[HSE] RbF·H2O (Pnma), (101) surface, ending in RbO2 over 2 H, from the bulk band edges: surface electron affinity = 0.4 eV
[r²SCAN] Zn2CdK3F9 (#164): distance to the next valence band = 0.00 eV
[r²SCAN+rVV10] rhombohedral CsICl2 (12-32) covered by hexagonal Co (0001): shortest distance across = 2.36 Å, interface dipole = 1.01 eV
[r²SCAN] KVO2(IO3)2·H2O (#19): shear modulus = 13.2 GPa, Young's modulus = 33.9 GPa, Poisson ratio = 0.28, density = 3.84 g/cm³, hydrostatic bulk modulus = 25.2 GPa, universal anisotropy index = 1.1
[r²SCAN] GaHf4SiC2 (#187): permittivity at 633 nm (ε1) = -1.9, permittivity at 633 nm (ε2) = 18
[r²SCAN + spin-orbit coupling] Ni9Co2Cr (#123): orbital moments (spins along c, Co) = 0.085 μB, orbital moments (spins along a, Co) = 0.089 μB
[r²SCAN] Rh3Y7 (#186), dilute Cu impurity (remark: it replaces Rh; with a chemical potential of -1.79 eV for the replaced atom): heat of solution from its element = -0.07 eV
[GW (G₀W₀@r²SCAN)] CaNi4O8 (R-3m): quasiparticle weight at valence top = 0.56, quasiparticle weight at conduction bottom = 0.66
[GGA-PBEsol] ordered Hf0.5Zr0.5SiO4 (#111): onset of strong absorption (10 per μm) = 4.970 eV, reflectance at 589 nm = 16.51 %, refractive index at 589 nm = 2.369, extinction coefficient at 589 nm = 0.001, refractive index at 193 nm = 2.808, extinction coefficient at 193 nm = 1.044
[r²SCAN] CaAg contact on β-Ga2O3 (100): interface energy = -3.26 J/m²
[r²SCAN+rVV10] C17H18N2O2 (#2): nearest neighbours (H–N) = 1.04 Å, nearest neighbours (C–H) = 1.08 Å, nearest neighbours (C–O) = 1.24 Å, nearest neighbours (C–N) = 1.29 Å, nearest neighbours (C–C) = 1.38 Å
[r²SCAN] ordered Hf1.5Zr0.5Au (#99): interband ε2 (3 eV) = 19, interband ε2 (5 eV) = 7.6